HISS predicts that Mn2Co8Al5In (space group P2/m) (remark: doubtful: it includes the strain energy of another functional's geometry) has a ΔE_mix vs. R-3m MnCo4In3 and R-3m MnCo4Al3 of 16.34 meV atom⁻¹.